[r2SCAN+rVV10 with HSE06 band edges] K₃OI in Pm-3m, cubic, O self-interstitial (Oᵢ), Δμ at the growth limit of lowest defect ΔHf (remark: further charges may be stable): E_f(q = 0, EF = E_VBM) = 0.71 eV, E_f(q = -1, EF = E_VBM) = 2.55 eV, E_f(q = -2, EF = E_VBM) = 4.66 eV
[r2SCAN with HSE06 band edges] trigonal potassium fluorogermanate, substitutional As impurity at the Ge site (AsGe), Δμ at the growth limit of lowest defect ΔHf (remark: further charges may be stable): E_f(q = +1, EF = E_VBM) = -4.75 eV, E_f(q = 0, EF = E_VBM) = 0.85 eV, E_f(q = -1, EF = E_VBM) = 6.44 eV
[r2SCAN+rVV10 with HSE06 band edges] MgBeSn₂As₄ in I-4, tetragonal, substitutional C impurity at the As site (CAs), Δμ at the growth limit of lowest defect ΔHf: E_f(q = 0, EF = E_VBM) = 3.02 eV, E_f(q = -1, EF = E_VBM) = 3.05 eV
[r2SCAN with HSE06 band edges] MgZn4S5 in P3m1, Li on Zn's site, site 1a at 0 0 0.8, in the growth that favours it most (remark: further charges may be stable): E_f(q = +1, EF = E_VBM) = 1.38 eV, E_f(q = 0, EF = E_VBM) = 1.14 eV, E_f(q = -1, EF = E_VBM) = 1.54 eV
[r2SCAN with HSE06 band edges] tetragonal calcium tungsten oxide, missing O atom (VO), Δμ at the growth limit of lowest defect ΔHf (remark: further charges may be stable): E_f(q = +2, EF = E_VBM) = -3.87 eV, E_f(q = +1, EF = E_VBM) = -1.43 eV, E_f(q = 0, EF = E_VBM) = 2.20 eV
[r2SCAN with HSE06 band edges] ordered Hf₀.₇₅Zr₀.₂₅O₂ in P-1, triclinic, Hf self-interstitial (Hfᵢ), Δμ at the growth limit of lowest defect ΔHf: E_f(q = +4, EF = E_VBM) = -10.18 eV, E_f(q = +3, EF = E_VBM) = -6.89 eV
[r2SCAN with HSE06 band edges] β-calcium tetraborate, substitutional Ge impurity at the B site (GeB), 4b position, fractional coordinates 0.12, 0.67, 0.49, optimal growth conditions for forming the defect: E_f(q = 0, EF = E_VBM) = 4.50 eV, E_f(q = -1, EF = E_VBM) = 8.54 eV, E_f(q = -2, EF = E_VBM) = 16.38 eV, E_f(q = -3, EF = E_VBM) = 22.70 eV
[r2SCAN with HSE06 band edges] B-tantala in C2/c, monoclinic, interstitial C (Cᵢ), Δμ at the growth limit of lowest defect ΔHf: E_f(q = +1, EF = E_VBM) = 2.08 eV, E_f(q = 0, EF = E_VBM) = 5.02 eV, E_f(q = -1, EF = E_VBM) = 8.81 eV, E_f(q = -2, EF = E_VBM) = 12.76 eV
[r2SCAN with HSE06 band edges] Al5As3S3 in Pmm2, As on S's site, site 2h at 0.5 0.34 0.27, in the growth that favours it most: E_f(q = 0, EF = E_VBM) = 1.08 eV, E_f(q = -1, EF = E_VBM) = 1.94 eV
[r2SCAN+rVV10 with HSE06 band edges] CuAu-ordered GaSb₀.₅As₀.₅ in P-4m2, tetragonal, Sb self-interstitial (Sbᵢ), Δμ at the growth limit of lowest defect ΔHf: E_f(q = +1, EF = E_VBM) = 3.04 eV
[r2SCAN with HSE06 band edges] Si2(CN2)N2 in Aea2, interstitial Mo, in equilibrium with the phases into which the crystal would decompose: E_f(q = +4, EF = E_VBM) = 1.22 eV, E_f(q = +2, EF = E_VBM) = 1.09 eV, E_f(q = +1, EF = E_VBM) = 2.36 eV, E_f(q = 0, EF = E_VBM) = 4.49 eV, E_f(q = -1, EF = E_VBM) = 8.21 eV
[r2SCAN+rVV10 with HSE06 band edges] ordered Hg₀.₂₅Cd₀.₇₅Te in P-43m, cubic, missing Hg atom (VHg), Δμ at the growth limit of lowest defect ΔHf (remark: further charges may be stable): E_f(q = +3, EF = E_VBM) = 2.05 eV, E_f(q = +2, EF = E_VBM) = 1.89 eV, E_f(q = 0, EF = E_VBM) = 1.98 eV, E_f(q = -1, EF = E_VBM) = 2.01 eV, E_f(q = -2, EF = E_VBM) = 2.35 eV
[r2SCAN+rVV10 with HSE06 band edges] Al₄(P₂S₆)₃ in C2, monoclinic, missing P atom (VP), 4c site (0.19, 0.19, 0.17), most favorable growth conditions for this defect (remark: further charges may be stable): E_f(q = +3, EF = E_VBM) = 0.81 eV, E_f(q = +1, EF = E_VBM) = 0.29 eV, E_f(q = 0, EF = E_VBM) = 1.99 eV, E_f(q = -1, EF = E_VBM) = 3.75 eV
[r2SCAN with HSE06 band edges] ordered Cd₀.₂Zn₀.₈S in P3m1, trigonal, S self-interstitial (Sᵢ), Δμ at the growth limit of lowest defect ΔHf (remark: further charges may be stable): E_f(q = +2, EF = E_VBM) = 1.76 eV, E_f(q = 0, EF = E_VBM) = 1.76 eV, E_f(q = -1, EF = E_VBM) = 4.33 eV, E_f(q = -2, EF = E_VBM) = 6.42 eV
[r2SCAN+rVV10 with HSE06 band edges] AgP15 in P-1, interstitial H, in the growth that favours it most: E_f(q = +1, EF = E_VBM) = 0.03 eV, E_f(q = -1, EF = E_VBM) = 2.56 eV
[r2SCAN with HSE06 band edges] CuHg₂BS₄ in I-4, tetragonal, S-on-Hg antisite (SHg), 2c site (0, 0.5, 0.25), most favorable growth conditions for this defect (remark: further charges may be stable): E_f(q = 0, EF = E_VBM) = 1.44 eV
[r2SCAN with HSE06 band edges] rutile SnO2 in P42/mnm, Sn vacancy, in the growth that favours it most: E_f(q = +4, EF = E_VBM) = 6.21 eV, E_f(q = +3, EF = E_VBM) = 6.85 eV, E_f(q = +1, EF = E_VBM) = 7.66 eV, E_f(q = 0, EF = E_VBM) = 9.00 eV, E_f(q = -1, EF = E_VBM) = 11.36 eV, E_f(q = -2, EF = E_VBM) = 13.22 eV
[r2SCAN with HSE06 band edges] ordered Ge₀.₅Si₀.₅O₂ in P3₁21, trigonal, substitutional F impurity at the O site (FO), 6c site (0.13, 0.72, 0.79), most favorable growth conditions for this defect: E_f(q = +1, EF = E_VBM) = -2.29 eV, E_f(q = 0, EF = E_VBM) = 1.98 eV, E_f(q = -1, EF = E_VBM) = 6.49 eV
[r2SCAN with HSE06 band edges] pyrochlore indium germanate, O self-interstitial (Oᵢ), Δμ at the growth limit of lowest defect ΔHf (remark: further charges may be stable): E_f(q = 0, EF = E_VBM) = 3.29 eV, E_f(q = -1, EF = E_VBM) = 7.20 eV, E_f(q = -2, EF = E_VBM) = 9.99 eV
[r2SCAN with HSE06 band edges] ZnBe₃Se₄ in P-43m, cubic, substitutional F impurity at the Se site (FSe), Δμ at the growth limit of lowest defect ΔHf: E_f(q = +1, EF = E_VBM) = 0.47 eV, E_f(q = 0, EF = E_VBM) = 2.93 eV, E_f(q = -1, EF = E_VBM) = 4.85 eV
[r2SCAN+rVV10 with HSE06 band edges] Ba₂YAlSe₅ in P-1, triclinic, substitutional K impurity at the Ba site (KBa), Wyckoff 2i, x = 0.13, y = 0.48, z = 0.29, growth conditions giving the defect its lowest formation energy (remark: further charges may be stable): E_f(q = 0, EF = E_VBM) = 0.96 eV, E_f(q = -1, EF = E_VBM) = 1.38 eV
[r2SCAN+rVV10 with HSE06 band edges] ordered InAs₀.₇₅P₀.₂₅ in Pmm2, orthorhombic, P-on-As antisite (PAs), 2g site at (0, 0.25, 0.75), under growth conditions most favorable to the defect: E_f(q = 0, EF = E_VBM) = -0.03 eV
[r2SCAN with HSE06 band edges] ordered Cd₀.₅Zn₀.₅O in Pna2₁, orthorhombic, substitutional Li impurity at the Cd site (LiCd), Δμ at the growth limit of lowest defect ΔHf (remark: further charges may be stable): E_f(q = +1, EF = E_VBM) = 1.72 eV, E_f(q = -1, EF = E_VBM) = 1.95 eV
[r2SCAN+rVV10 with HSE06 band edges] Ba2Ge2Te5 in Pna21, F on Te's site, site 4a at 0.08 0.7 0.55, in the growth that favours it most: E_f(q = +1, EF = E_VBM) = 0.65 eV, E_f(q = 0, EF = E_VBM) = 1.85 eV, E_f(q = -1, EF = E_VBM) = 2.17 eV
[r2SCAN with HSE06 band edges] K₃P₆N₁₁ in P4₁32, cubic, substitutional Na impurity at the K site (NaK), 8c site (0.75, 0.75, 0.75), in equilibrium with the host's decomposition products: E_f(q = 0, EF = E_VBM) = 0.19 eV
[r2SCAN with HSE06 band edges] NASICON-type NaSn₂(PO₄)₃ in R-3c, rhombohedral, missing O atom (VO), Wyckoff site 36f, x = 0.02, y = 0.19, z = 0.91, optimal growth conditions for forming this defect (remark: further charges may be stable): E_f(q = +2, EF = E_VBM) = -3.09 eV, E_f(q = +1, EF = E_VBM) = -0.33 eV, E_f(q = 0, EF = E_VBM) = 1.59 eV
[r2SCAN with HSE06 band edges] Mg2B2O5 in P-1, F on O's site, site 2i at 0.27 0.72 0.51, in the growth that favours it most: E_f(q = +1, EF = E_VBM) = -2.56 eV, E_f(q = 0, EF = E_VBM) = 2.73 eV, E_f(q = -1, EF = E_VBM) = 7.10 eV
[r2SCAN+rVV10 with HSE06 band edges] SrMg₂As₂ in P-3m1, trigonal, missing As atom (VAs), Δμ at the growth limit of lowest defect ΔHf (remark: further charges may be stable): E_f(q = +3, EF = E_VBM) = 0.10 eV, E_f(q = +2, EF = E_VBM) = -0.15 eV, E_f(q = +1, EF = E_VBM) = 0.16 eV, E_f(q = 0, EF = E_VBM) = 2.08 eV
[r2SCAN+rVV10 with HSE06 band edges] palladium selenite in P2₁/m, monoclinic, missing O atom (VO), 4f position, fractional coordinates 0.3, 0.54, 0.29, host decomposition products as atomic reservoirs: E_f(q = 0, EF = E_VBM) = 0.88 eV, E_f(q = -1, EF = E_VBM) = 3.25 eV
[r2SCAN+rVV10 with HSE06 band edges] CuHg2AlTe4 in Pmn21, Li on Hg's site, in the growth that favours it most: E_f(q = 0, EF = E_VBM) = 0.46 eV, E_f(q = -1, EF = E_VBM) = 0.49 eV
[r2SCAN with HSE06 band edges] lithium hexafluorotantalate in R-3, rhombohedral, Ta-on-Li antisite (TaLi), Δμ at the growth limit of lowest defect ΔHf: E_f(q = -1, EF = E_VBM) = 11.33 eV, E_f(q = -2, EF = E_VBM) = 20.00 eV
[r2SCAN with HSE06 band edges] ilmenite-type magnesium metagermanate, substitutional F impurity at the O site (FO), Δμ at the growth limit of lowest defect ΔHf (remark: further charges may be stable): E_f(q = +1, EF = E_VBM) = -2.59 eV, E_f(q = -1, EF = E_VBM) = 8.09 eV